Computed values

compound; symmetry; method; remark; result
Ca2W3O8; Cm; r2SCAN+rVV10; -; total magnetization 0.00 μB per formula unit
TaV2S5Se; P3m1, No. 156; BEEF-vdW; "doubtful: it relaxed to a cell whose proportions differ from the given one's by over 8%; another spin order may be lower"; net magnetic moment 1.95 μB per formula unit
Gd2Th4O11; Cm, No. 8; r2SCAN; -; total spin moment per formula unit 0.00 μB
Cu4Se5S; Pmmn, No. 59; r2SCAN; -; total magnetization 0.00 μB per formula unit
AcAs; Fm-3m, No. 225; HSEsol; -; magnetic moment 0.00 μB/formula unit
TlNiVO4; Pnma, No. 62; PBE+U; -; total spin moment 0.00 μB/formula unit
LaPtGe3; I4mm, No. 107; PBE; -; total spin moment per formula unit 0.00 μB
CaAuGa; Pnma; r2SCAN; -; magnetic moment 0.00 μB per formula unit